formula, space group, case, method, remark, result
C, Fd-3m, S on C's site, r2SCAN, -, transition level above valence band (+2/+1) 1.88 eV; transition level above valence band (+1/0) 3.28 eV; transition level above valence band (0/-1) 4.43 eV
ordered Ca3BiAs0.5P0.5, P21/c, O-for-As substitution, HSE06, -, transition level above valence band (+1/0) 1.37 eV; transition level below conduction band (+1/0) 0.00 eV
ordered Hf0.5Zr0.5O2, Pc, "Sc-for-Hf substitution complexed with a Si-for-Hf substitution, alloy in an ordered configuration", PBE0, some electrons of Sc_Hf–Si_Hf(-2) may be the host's own; some electrons of Sc_Hf–Si_Hf(-3) may be the host's own, transition level above valence band (-2/-3) 5.56 eV
m-ZrO2, -, La-for-Zr substitution complexed with a N-for-O substitution, PBE0, the host may rearrange around La_Zr–N_O(+6); La_Zr–N_O(+6) may not be converged; the host may rearrange around La_Zr–N_O(+5); La_Zr–N_O(+5) may not be converged, transition level above valence band (+6/+5) 0.61 eV
BaLa2O4, Pnma, "N on O's site, site 4c at 0.29 0.25 0.82", r2SCAN with HSE06 band edges, -, transition level above valence band (+3/+2) 1.33 eV; transition level below conduction band (+3/+2) 3.22 eV; transition level above valence band (0/-1) 2.16 eV; transition level below conduction band (0/-1) 2.38 eV
VMgBiO5, P21/c, Bi on the Mg site, DD-RSH-CAM, -, transition level above valence band (+1/0) 3.80 eV; transition level below conduction band (+1/0) 1.84 eV
spinel In2ZnS4, -, In on the Zn site, r2SCAN with HSE06 band edges, -, transition level above valence band (+1/0) 2.35 eV; transition level below conduction band (+1/0) 0.01 eV
HgLiCsS2, Cmme, Hg vacancy defect, HSE06, further charges may be stable, transition level above valence band (+1/0) 0.59 eV; transition level below conduction band (+1/0) 2.90 eV; transition level above valence band (0/-2) 1.66 eV; transition level below conduction band (0/-2) 1.83 eV
Cd5OS4, I-4m2, "Co-for-Cd substitution, on the 4e position, fractional coordinates 0, 0, 0.22", r2SCAN with HSE06 band edges, further charges may be stable, transition level above valence band (+1/0) 0.96 eV; transition level below conduction band (+1/0) 0.78 eV
SrS3, P-421m, "As on S's site, site 2c at 0 0.5 0.19", r2SCAN with HSE06 band edges, further charges may be stable, transition level above valence band (0/-1) 1.32 eV; transition level below conduction band (0/-1) 1.26 eV
Y3Ga5O12, Ia-3d, interstitial O, r2SCAN with HSE06 band edges, further charges may be stable, transition level above valence band (+2/+1) 0.30 eV; transition level below conduction band (+2/+1) 5.05 eV; transition level above valence band (+1/0) 1.21 eV; transition level below conduction band (+1/0) 4.14 eV; transition level above valence band (0/-2) 3.40 eV; transition level below conduction band (0/-2) 1.95 eV
CdAg2SiSe3S, Cm, "Se vacancy defect, 2a position with (x, y, z) = (0.67, 0, 0.24)", DD-RSH-CAM, -, transition level above valence band (+2/0) 0.68 eV; transition level below conduction band (+2/0) 1.24 eV; transition level above valence band (0/-1) 1.52 eV; transition level below conduction band (0/-1) 0.39 eV; transition level above valence band (-1/-2) 1.81 eV; transition level below conduction band (-1/-2) 0.10 eV